Formula; Space group; Theory; Remark; Piezoelectric strain coefficient (d11) [pC/N]; Piezoelectric strain coefficient (d12) [pC/N]; Piezoelectric strain coefficient (d13) [pC/N]; Piezoelectric strain coefficient (d14) [pC/N]; Piezoelectric strain coefficient (d15) [pC/N]; Piezoelectric strain coefficient (d16) [pC/N]
W2Ni2CaSr3O12; P1; r2SCAN+U and HSE06; signs depend on the cell's orientation; -1.2; -0.6; 1.7; 0.4; 1.1; -1.4